Computed values

Formula & Space group & Case & Functional & Remark & Result \\
\hline
tetragonal Hf$_2$TiPt & P4/mmm, #123 & - & r²SCAN & - & mean Bader atomic volume of hafnium 17.8 Å3; mean Bader atomic volume of titanium 14.7 Å3; mean Bader atomic volume of platinum 25.3 Å3 \\
MgAl2TeSe3 & P1 & - & r²SCAN+rVV10 and r²SCAN & - & α$_e$ 0.688; electron polaron binding energy E$_p$ 28 meV; electron polaron mass 0.43 mₑ; α$_h$ 1.29; hole-polaron binding energy E$_b$ 52 meV \\
LuCrO4 & C2/c & - & PBEsol+DMFT & - & largest persistent d-electron local moment in the paramagnet 0.955 μ_B; maximum equal-time d-shell moment 1.805 μ_B; quasiparticle mass enhancement 2.529 \\
rhombohedral Zr$_{15}$WO$_9$N$_{16}$ & R3, #146 & - & r²SCAN, Reuss's bound at 300 K & - & bulk modulus in the Reuss approximation at room temperature from the r2SCAN meta-GGA 189.3 GPa \\
tetragonal Y$_2$FeCuC & P4/mmm, #123 & - & r²SCAN & - & bulk modulus K 99 GPa \\
tetragonal bismuth copper selenium oxide & P4/nmm, #129 & point defect Bi$_\text{Cu}$ & HSE06 & further charges may be stable & ε(2+/+) − E$_v$ 1.13 eV; E$_c$ − ε(2+/+) 0.00 eV; ε(+/0) − E$_v$ 1.13 eV; donor ionization energy (+/0) 0.00 eV \\
trigonal Mg$_2$SeI$_2$ & P$\bar{3}$m1, #164 & - & PET-OMAD-S+D3(BJ) (machine-learned potential) & - & lowest zone-centre optic mode frequency (negative when imaginary) 53.81 cm⁻¹; lattice thermal conductivity at room temperature, averaged over x, y and z 2.823 W/(m K); phonon thermal conductivity κ$_{ph}$ in the plane normal to c at room temperature 3.730 W/(m K); c-axis lattice thermal conductivity at room temperature 1.010 W/(m K); mean κ$_{lat}$ of the monoisotopic crystal at room temperature 2.837 W/(m K) \\
rhombohedral Te$_2$Se & R3m, #160 & ε$_{biax}$ = +1.2% in the (0001) plane & r²SCAN+D3(BJ) & without LO-TO splitting & highest Γ-point phonon frequency 198 cm⁻¹ \\